Within r2SCAN+rVV10, Rh(001) on CaWO4(112) (scheelite structure) (remark: this method failed a lab check: a work of adhesion's change between two substrates) is found to have a work of separation W_sep of 1.01 J m-2, a work of adhesion (limited to the metal's work of cohesion) of 1.01 J m-2 and an angle of contact of 132 degrees.
V2InN (R-3m, no. 166) was studied in PBEsol+DMFT, where its largest persistent d-electron local moment in the paramagnet equals 0.385 μB, its largest instantaneous d-shell moment m_inst equals 1.877 μB and its m*/m_band equals 1.419.
MoMnGe (I4/mmm, no. 139) was studied in r2SCAN, where its formation enthalpy equals -0.06 eV per atom.
RhNi7 (Fm-3m, no. 225) was studied in r2SCAN, where its net spin moment equals 0.76 μB/atom.
In3GaAlN5 (R3m) (-1.5% biaxial strain in the (10-10) plane) was studied in PET-OMat-S (machine-learned potential), where its ΔE vs. the undeformed cell equals 5.569 meV atom⁻¹ and its ⟨σ∥⟩ (tension positive) equals -4.234 GPa.
Within r2SCAN, CaAgGe (Pnma, no. 62) is found to have a number of electrons in occupied 4d states per Ag atom of 9.8, a silver 4d band centre (filled states only, Fermi level at zero) of -5.24 eV, a number of electrons in occupied 4s states per Ge atom of 1.6, a germanium 4s band centre (filled states only, Fermi level at zero) of -8.45 eV, a number of electrons in occupied 4p states per Ge atom of 3.7 and a germanium 4p band centre (filled states only, Fermi level at zero) of -2.35 eV.
La3GaOS5 (Pnma, no. 62) was studied in r2SCAN, where its root-mean-square displacement of La along one axis at 0 K equals 0.035 Å, its root-mean-square displacement of Ga along one axis at 0 K equals 0.042 Å, its root-mean-square displacement of O along one axis at 0 K equals 0.059 Å and its root-mean-square displacement of S along one axis at 0 K equals 0.053 Å.
Within r2SCAN, Ba4Cu3O6Se (Im-3m, no. 229) is found to have a ratio of absorption cross-section to particle volume for a small sphere suspended in water at wavelengths of 400 to 700 nm of 7.4 μm²/μm³ and a ratio of absorption cross-section to particle volume for a small sphere suspended in water at wavelengths of 700 to 1350 nm of 15 μm²/μm³.
Within r2SCAN+rVV10, Pb2Bi2Te2Se3 (P-3m1) is found to have a calculated lowest direct bandgap of 0.58 eV.
Mg15Si (P-6m2, no. 187) was studied in r2SCAN, where its vib. free energy (50 K) equals 33 meV atom⁻¹, its vib. free energy (100 K) equals 30 meV atom⁻¹, its vib. free energy (200 K) equals 14 meV atom⁻¹, its vib. free energy (298 K) equals -13 meV atom⁻¹, its vib. free energy (600 K) equals -138 meV atom⁻¹ and its vib. free energy (1000 K) equals -364 meV atom⁻¹.
the Sr-terminated SrZrO3(101)/Co(0001) interface was studied in r2SCAN+rVV10, where its separation between the metal and substrate slabs equals 2.52 Å.
LaZn3Ga4 (P4/mmm, no. 123) was studied in r2SCAN, where its real part of the dielectric constant at a wavelength of 633 nm equals -2.4 and its optical dielectric constant (imaginary part, 633 nm) equals 26.
Within r2SCAN, SrAg8Zn4 (I4/mmm) is found to have an elastic stiffness constant C11 of 139 GPa, an elastic stiffness constant C12 of 57.8 GPa, an elastic stiffness constant C13 of 62.0 GPa, an elastic stiffness constant C33 of 132 GPa, an elastic stiffness constant C44 of 16.7 GPa and an elastic stiffness constant C66 of 24.3 GPa.
Within PBEsol, cubic Ba2BiTaO6 is found to have an atomic volume of 15.8 Å³ per atom.
LuNi2Si2 (I4/mmm, no. 139) (ε_[100] = -2%, uniaxial) was studied in HSE06, where its calculated band gap Eg equals 0.00 eV.
Within r2SCAN+rVV10, Si:H glass (31 at.% H, 1.891 g/cc) (remark: a learned potential made the glass; this method failed its lab check; its conductivities tend to be low) is found to have a harmonic (Allen-Feldman) thermal conductivity at 600 K of 0.532 W/m·K.
Mg3Ru2PtSn3 (P-62m) was studied in r2SCAN, where its real part of the dielectric constant at a wavelength of 633 nm equals 1.7 and its optical dielectric constant (imaginary part, 633 nm) equals 14.
A (10-17) slab of As2Te2S (R-3m, no. 166) (Te termination above As, from the bulk band edges) was studied in r2SCAN+rVV10, where its surface IP equals 5.18 eV.
The (100) surface of SrNbO3 (I4/mcm) (11.3 Å film) was studied in r2SCAN, where its average nearest-neighbor distance equals 2.094 Å, its geometric slab thickness excluding atomic radii equals 10.48 Å and its shortest interatomic distance equals 1.876 Å.
Ni3Rh2Te8 (C2/m, no. 12) was studied in r2SCAN, where its net spin moment equals 0.00 μB/atom.
Ca2Mg2CuP3 (P6_3/mmc, no. 194) was studied in r2SCAN with spin–orbit coupling (remark: The undoped crystal's own electrons and holes change the coefficient by 10 μV/K or more up to 10¹⁹ per cm³ at 900 K, and the second set's often at heavier doping and lower temperature too. Those values hang on the gap, and on giving electrons and holes the same relaxation time. r2SCAN usually makes a gap too narrow. HSE06 gives these bands a gap of 1.15 eV), where its Sa (undoped, 600 K) equals 38 uV/K and its Sa (undoped, 900 K) equals 44 uV/K.
Within r2SCAN, Hg2MgZnSe4 (Ama2, no. 40) is found to have a reciprocal of the direction-averaged inverse hole effective mass of 0.160 m₀ and a ΔE vs. I-4 order of 0.711 meV atom⁻¹.
a monoclinic Ag2SiS3(001)/cubic RuSi(100) stack was studied in r2SCAN+rVV10 with HSE06 band edges, where its valence band offset ΔEv (positive if lower in RuSi) equals -0.916 eV and its conduction band offset ΔEc (positive if lower in RuSi) equals 0.895 eV.
F on O's site in amorphous LaAlO3 was studied in HSE06 (remark: this method missed its lab check; a learned potential made the glass; only 2 of 6 sites gave a value), where its σ[ε_vert(0→+1) − E_VBM] over sites equals 0.84 eV.
Within r2SCAN, CuPt-ordered InGaP2 (R3m) is found to have a slope of Eg(T) at 300 K from lattice expansion alone of -0.07 meV/K, a lattice expansion contribution to the zero-point renormalization of the band gap of -23 meV and an implicit (lattice dilation) shift of Eg at 300 K from its static-lattice value of -31 meV.
Within r2SCAN, Ta2Ru6C (Fm-3m, no. 225) is found to have a N_5d(EF) of Ta in states/(eV·Ta atom) of 0.16, a N_4d(EF) of Ru in states/(eV·Ru atom) of 0.56 and a N_2p(EF) of C in states/(eV·C atom) of 0.069.
shandite-type Rh3Tl2S2 was studied in PBEsol with spin–orbit coupling, where its λep equals 0.76, its share of the total EPC constant due to the three lowest-frequency phonon branches equals 19 %, its Tc equals 4.3 K, its superconducting critical temperature Tc (anisotropic calculation) equals 4.9 K, its McMillan superconducting critical temperature equals 4.7 K and its Allen–Dynes Tc equals 4.9 K.
Cd3HgZn2S6 (P3m1, no. 156) was studied in PET-OMat-S (machine-learned potential), where its formation enthalpy equals -0.59 eV per atom.
Within r2SCAN+rVV10, ThPo2Br2 (C2/m, no. 12) (at T = 300 K) is found to have a cubic anharmonic force as a percentage of the harmonic force at classical thermal displacements of 22, a percentage share of four-phonon interactions in the scattering of heat-conducting phonons of 8 and a tunnelling contribution as a percentage of thermal conductivity of 7.
Within r2SCAN, La4Y5 (I4/mmm, no. 139) is found to have a N_5d(EF) of La in states/(eV·La atom) of 0.97, a N_4f(EF) of La in states/(eV·La atom) of 0.093 and a N_4d(EF) of Y in states/(eV·Y atom) of 0.63.
Within BEEF-vdW, Hf2SSe2Te (P3m1, no. 156) is found to have an atomic volume of 27.9 Å³ per atom.
Within PBEsol, Cu2SnSeS2 (Imm2, no. 44) is found to have a ⟨γ⟩_Wulff of 0.368 J m-2, a surface area fraction of the dominant form on the equilibrium crystal shape of 48 %, an equilibrium morphology flatness of 1.08, a degree of elongation of the equilibrium particle shape of 1.15, a Wulff crystal sphericity of 0.90 and an E_form (5 nm NP) of -0.264 eV per atom.